cubic strontium manganite, temperature: 300 | Boltzmann equation in the hybrid HSE06 (remark: without scattering by spins) | κ_l,avg (HSE06, T = 300 K) 10.7 W m⁻¹ K⁻¹ | κ_L along the lowest-κ direction at 300 K (HSE06, BTE) 10.68 W m⁻¹ K⁻¹ | max-to-min anisotropy ratio of the phonon thermal conductivity at 300 K from HSE06 BTE calculations 1.00